First-principles data

When GaSeI (space group R3m) is calculated with r2SCAN+D4, the total magnetic moment is 0.00 μB/formula unit.
We ran r2SCAN+rVV10 on Mg5P2Te2 (space group Pbam) and found that its total magnetic moment is 0.00 μB per formula unit.
When Ru2BaSi2 (space group P6222) is calculated with r2SCAN, the magnetic moment is 0.00 μB per formula unit.
We ran r2SCAN on TiBaP2 (space group C2/c) and found that its total spin moment is 0.00 μB per formula unit.
When CoLaSiP (space group P4/nmm) is calculated with HISS (remark: doubtful: the cells may be in different spin or electronic states, so their differences needn't come from the stated change), the magnetic moment is 0.50 μB per formula unit.
We ran HSE06 on Ti8Mn6NaO24 (space group Pmmm) (remark: the magnetic order is undecided) and found that its net magnetic moment is 1.00 μB per formula unit.
When SrFe2ZrO6 (space group Pmn21) is calculated with PBEsol (remark: not the ground state), the magnetic moment per formula unit is 6.13 μB.
We ran revPBE on NiLa3 (space group Pnma) and found that its magnetic moment is 0.00 μB/formula unit.
When yttrium nickel borocarbide (space group I4/mmm) is calculated with LDA, the net moment is 0.00 μB/formula unit.
When PdOsS3 (space group P21/c) is calculated with r2SCAN+rVV10, the total magnetic moment is 0.00 μB per formula unit.
We ran optB86b-vdW on Co2Fe5Pd3 (space group P2/m) (remark: another spin order may be lower) and found that its total spin moment per formula unit is 18.05 μB.
We ran r2SCAN+rVV10 on Ba5TeS4 (space group I4/m) and found that its total spin moment is 0.00 μB/formula unit.
We ran r2SCAN on BaSrMgTaO6 (space group F-43m) and found that its magnetic moment is 1.0 μB/formula unit.
When Au5MgSr3 (space group Pmmn) is calculated with r2SCAN, the net moment is 0.00 μB/formula unit.
We ran PBE on V2MgH7 (space group R-3m) and found that its net magnetic moment per formula unit is 0.00 μB.
When Cd3MnO4 (space group Pmmm) is calculated with PBEsol+SOC (remark: not the ground state), the magnetic moment is 4.90 μB/formula unit.